DFT results

Calculations on MnFe6Pd (space group Pmm2) with r2SCAN yield an average DOS within approximately ±0.2 eV of the Fermi level of 0.676 states/eV per atom, a degree of spin polarisation around E_F of -60.35 % and a largest single-site spin moment (m_max) of 3.548 Bohr magnetons.
With r2SCAN+rVV10, we obtain for GeP (space group P-3m1) a plasma energy ħω_p of 2.88 eV, a Fermi-surface rms average of v_F of 5.88 ×10⁵ m/s, a ρ_0 × λ of 37.2 ×10⁻¹⁶ Ω m², a plasma frequency along the direction where it is lowest of 2.83 eV, a maximum Drude plasma frequency of 2.97 eV and a ρλ product along the best axis of 36.6 ×10⁻¹⁶ Ω m².
With r2SCAN with HSE06 band edges, we obtain for Li on Sr's site in Sr3MgPtO6 (space group R-3c) (in the growth that favours it most) (remark: further charges may be stable) a defect formation energy at the valence band maximum (q = 0) of 1.65 eV and a defect formation energy at the valence band maximum (q = -1) of 2.52 eV.
With r2SCAN+rVV10, we obtain for a dilute Ge impurity in rhombohedral Bi (space group R-3m) (remark: it replaces Bi) an enthalpy of dissolution of the solute from its elemental form of 0.62 eV, a solution energy at the solubility limit of 0.62 eV and a volume change of the host lattice of -15.7 Å³ per solute atom.
With optB88-vdW, we obtain for W2N3 (space group P63/mmc) an average DOS within approximately ±0.2 eV of the Fermi level of 0.399 states/eV per atom.
Calculations on Bi4MgO8 (space group P1) with r2SCAN yield an electron effective mass at 12° from [011] of 0.35 m_0, an electron effective mass at 14° from [1−11] of 1.3 m_0 and an electron mass in a direction 14° away from the perpendicular to the b–c plane of 5.7 m_0.
Calculations on Mg4HfZn5 (space group P4/mmm) with r2SCAN yield a Hf 5d partial density of states at the Fermi level per eV per Hf atom of 0.83 and a Zn 3d partial density of states at the Fermi level per eV per Zn atom of 0.006.
With HSE06, we obtain for FeGe(OH)6 (space group P1) (remark: in the model cell's axes, which needn't be the real crystal's) an elastic modulus C11 of 154 GPa, an elastic modulus C12 of 35.8 GPa, an elastic modulus C13 of 38.9 GPa, an elastic modulus C33 of 167 GPa, an elastic modulus C44 of 39.9 GPa and an elastic modulus C66 of 42.7 GPa.
Calculations on Ag4Au3Ga (space group Immm) with r2SCAN yield a Ga-site V_zz of 1.68 ×10²¹ V/m², a gallium electric field gradient (EFG) asymmetry parameter of 0.62, a modulus of the gallium nuclear quadrupole coupling e²Qq/h of 6.96 MHz and a frequency of the uppermost Ga NQR line of 3.69 MHz.
With r2SCAN, we obtain for a (010)-oriented CuMnBiSe3 surface (space group P2_1/m) (5.9 Å thin film) (remark: not the ground state) an average nearest-neighbour interatomic distance of 2.469 Å, a film thickness measured between the outermost atomic centers of 4.899 Å and a shortest interatomic distance d_min of 2.339 Å.
With TPSS, we obtain for tetragonal TaRu (-0.5% biaxial strain parallel to (100)) a calculated E_g of 0.0 eV.
Calculations on a (110)-oriented MgHfNiCu surface (space group F-43m) (8.8 Å thin film) with PBEsol yield an average DOS within approximately ±0.2 eV of the Fermi level of 0.771 states/eV per atom.
With r2SCAN, we obtain for HfTi2V (space group P4/mmm) a ⟨V_Bader⟩(Hf) of 23.2 Å³, a ⟨V_Bader⟩(Ti) of 14.6 Å³ and a ⟨V_Bader⟩(V) of 19.6 Å³.
Calculations on electrons in SeO2 (space group P42/mbc) with HSE06+SOC yield a thermopower at room temperature for a doping level of 1e+18 cm⁻³ of -543 μV/K, a thermopower at room temperature for a doping level of 1e+19 cm⁻³ of -347 μV/K, a thermopower at room temperature for a doping level of 1e+20 cm⁻³ of -168 μV/K and a thermopower at room temperature for a doping level of 1e+21 cm⁻³ of -45 μV/K.
Calculations on CsMn4AsS3 (space group Cmcm) with HSE06 yield a calculated E_g of 2.6 eV.
Calculations on FrBa2Nb3O10 (space group P4/mmm) with r2SCAN yield a 5p-projected electron count per Ba site in the occupied bands of 5.9, a band center ε_5p − E_VBM of occupied Ba states of -10.16 eV, a 4d-projected electron count per Nb site in the occupied bands of 2.6, a band center ε_4d − E_VBM of occupied Nb states of -3.41 eV, a 2p-projected electron count per O site in the occupied bands of 5.0 and a band center ε_2p − E_VBM of occupied O states of -2.07 eV.
Calculations on ordered CuIn0.5Ga0.5TeSe (space group C2) with r2SCAN+rVV10 and r2SCAN yield an elastic modulus c44 of 33.5 GPa, an elastic modulus c55 of 15.6 GPa, an elastic modulus c66 of 34.6 GPa, an elastic modulus c15 of 1.1 GPa, an elastic modulus c25 of -0.1 GPa and an elastic modulus c35 of 0.1 GPa.
With PET-MAD-S 1.6 (machine-learned potential), we obtain for Mg3Zr2 (space group R-3m) (+2% biaxial strain parallel to (0001)) a lowest q = 0 optical phonon frequency ν_opt (minus sign if imaginary) of 58.66 cm⁻¹.
Calculations on TaFe2Pd (space group P4/mmm) with r2SCAN yield an interband imaginary permittivity ε″ at 3 eV of 23 and an interband imaginary permittivity ε″ at 5 eV of 8.8.
With LDA, we obtain for MoPt2 (space group Immm) (-1.5% axial strain in the [100] direction) an average DOS within approximately ±0.2 eV of the Fermi level of 0.629 states/eV per atom, a mean Fermi speed of 5.209 10⁵ m/s, a total energy per atom referenced to zero strain of 4.354 meV/atom and a uniaxial tensile stress (negative in compression) of -6.691 GPa.
Calculations on Tutton salt Tl2Mn(SO4)2·6H2O with r2SCAN+U+rVV10 yield a 1s-projected electron count per H site in the occupied bands of 0.4, a band center ε_1s − E_VBM of occupied H states of -8.33 eV, a 3p-projected electron count per S site in the occupied bands of 1.2, a band center ε_3p − E_VBM of occupied S states of -7.21 eV, a 2p-projected electron count per O site in the occupied bands of 5.0 and a band center ε_2p − E_VBM of occupied O states of -4.54 eV.
With r2SCAN, we obtain for LaZn2Ge (space group P4/mmm) a K_0 of 62 GPa.
Calculations on MoPt5Zn4 (space group P4/mmm) with r2SCAN yield an elastic shear modulus of 84.5 GPa, an E of 224 GPa, a Poisson coefficient of 0.32, a crystallographic density D_x of 15.4 g/cm^3, a K of 211 GPa and an A_U of 0.61.
Calculations on C9H14AgN3O5 (space group P-1) with r2SCAN+rVV10 yield an elastic modulus c45 of -0.5 GPa, an elastic modulus c46 of -0.5 GPa and an elastic modulus c56 of -0.6 GPa.
With r2SCAN, we obtain for a (001)-oriented surface of CaBiO(PO4) (space group P2_1/c) a surface energy γ of 0.6 J m⁻².
With r2SCAN+rVV10 with HSE06 band edges, we obtain for H in an interstitial position in SrSb2F12 (space group P-1) (under the most favorable growth conditions for the defect) (remark: further charges may be stable) a defect formation energy at the valence band maximum (q = +1) of -3.84 eV, a defect formation energy at the valence band maximum (q = 0) of 1.39 eV and a defect formation energy at the valence band maximum (q = -1) of 6.46 eV.
With a dielectric-dependent hybrid+SOC, we obtain for a β-Ga1.5Al0.5O3/β-Ga0.5Al1.5O3 heterostructure (substrate: β-Ga1.5Al0.5O3(010)) a conduction band offset E_c(β-Ga0.5Al1.5O3) − E_c(β-Ga1.5Al0.5O3) of 1.010 eV, a calculated energy gap of β-Ga1.5Al0.5O3 of 5.583 eV and a calculated energy gap of β-Ga0.5Al1.5O3 of 6.785 eV.
Calculations on Mg2MnAl3S8 (space group R-3m) with r2SCAN yield a plasma energy ħω_p of 1.14 eV, a Fermi-surface rms average of v_F of 2.67 ×10⁵ m/s, a ρ_0 × λ of 108 ×10⁻¹⁶ Ω m², a plasma frequency along the direction where it is lowest of 0.93 eV, a maximum Drude plasma frequency of 1.48 eV and a ρλ product along the best axis of 68.1 ×10⁻¹⁶ Ω m².
With r2SCAN, we obtain for LiPrTiO4 (space group P4/nmm) a conduction-band density-of-states effective mass of 2.4 m_0, a N_C (300 K) of 9.6e+19 cm^-3, a gap to the next-higher conduction band of 0.00 eV, a m_h* of 2.6 m_0, a hole DOS mass m_dh of 6.0 m_0 and an effective density of states for holes at room temperature of 3.7e+20 cm^-3.
Calculations on a (10-12)-oriented CoRuGa surface (space group P6_3/mmc) with r2SCAN yield an E_vac − E_F of 4.8 eV.
With r2SCAN+rVV10, we obtain for P63/mmc Ta2AlC(0001) on Pm-3m BaSnO3(110) a smallest cross-interface atomic separation of 1.97 Å and an interfacial dipole of 0.84 eV.
Calculations on RbP3O8 (space group P-3) with r2SCAN yield a formation energy of -2.3 eV/atom.